When SnH6C2P2O6 [#173] is calculated with r2SCAN+rVV10, the unit cell volume (Z = 2) is 418.2 Å³.